Task: estimate the DFT-PBEsol result for 2H-CuScO2 [P63/mmc].
Answer: conventional cell volume 100.9 Å³, number of formula units Z 2 and volume per atom 12.61 Å³

Q: What does DFT-r2SCAN give for CuPdS2 [P21/c]?
A: The cell volume is 265.0 Å³ and the number of formula units Z is 4.

Task: estimate the DFT-r2SCAN result for Pb3BiRu4O13 [Cm].
Answer: unit cell volume 544.3 Å³ and number of atoms in the cell 42

Q: What does EAM (force field) give for PtCoAl [P-62m]?
A: The volume of the unit cell is 125.7 Å³ and the number of atoms in the cell is 9.

Task: estimate the r2SCAN+rVV10 result for Cs2CuBi [Cmcm].
Answer: unit cell volume 652.2 Å³ and number of formula units Z 4

Q: What does DFT-PBE give for TiCrB3 [Cmcm]?
A: The volume of the unit cell (20 atoms) is 169.4 Å³.

Q: What does DFT-r2SCAN give for Nb2Rh3Pt3 [Pmmm]?
A: The cell volume V is 120.2 Å³ and the number of atoms in the cell is 8.

Q: What does r2SCAN+rVV10 give for NiSnF6 [R-3]?
A: The unit cell volume (hexagonal axes) is 296.1 Å³, the number of formula units Z is 3 and the volume per atom is 12.34 Å³.